* KBaPdF6 in Cm: HSE06 largest unsigned sphere-projected magnetic moment among palladium sites 0.61 μ_B, largest unsigned sphere-projected magnetic moment among fluorine sites 0.13 μ_B
* monoclinic BaZnCrF$_7$ in P2$_1$/c, #14: HSE06 largest unsigned sphere-projected magnetic moment among chromium sites 2.40 μ_B
* triclinic Au$_2$F$_5$ in P$\bar{1}$, #2: HSE06 largest unsigned sphere-projected magnetic moment among gold sites 0.55 μ_B
* trigonal YFeIrO$_6$ in P$\bar{3}$1c, #163: HSE06 largest unsigned sphere-projected magnetic moment among iron sites 4.07 μ_B, largest unsigned sphere-projected magnetic moment among iridium sites 1.12 μ_B, largest unsigned sphere-projected magnetic moment among oxygen sites 0.12 μ_B
* monoclinic Cs$_3$Mg$_2$CoH$_9$ in C2/m, #12: HSE06 largest unsigned sphere-projected magnetic moment among cobalt sites 0.71 μ_B
* spinel CoFe2O4 in Fd-3m: HSE06 largest unsigned sphere-projected magnetic moment among iron sites 4.04 μ_B, largest unsigned sphere-projected magnetic moment among cobalt sites 2.46 μ_B, largest unsigned sphere-projected magnetic moment among oxygen sites 0.26 μ_B
* rhombohedral NaNb$_3$Cl$_8$ in R$\bar{3}$m, #166: HSE06 largest unsigned sphere-projected magnetic moment among niobium sites 0.67 μ_B
* Ag3InBr2F6 in C2/m: HSE06 largest unsigned sphere-projected magnetic moment among silver sites 0.36 μ_B, largest unsigned sphere-projected magnetic moment among bromine sites 0.23 μ_B
* K2MoO2(PO4) in Fmm2: HSE06 largest unsigned sphere-projected magnetic moment among molybdenum sites 0.44 μ_B
* MnP2O7 in P21/c: HSE06 largest unsigned sphere-projected magnetic moment among manganese sites 2.59 μ_B
* trigonal CoMnWO$_6$ in P$\bar{3}$1c, #163: HSE06 largest unsigned sphere-projected magnetic moment among cobalt sites 2.66 μ_B, largest unsigned sphere-projected magnetic moment among manganese sites 2.59 μ_B
* monoclinic TlAg$_2$PdBr$_8$ in P2/m, #10: HSE06 largest unsigned sphere-projected magnetic moment among palladium sites 0.55 μ_B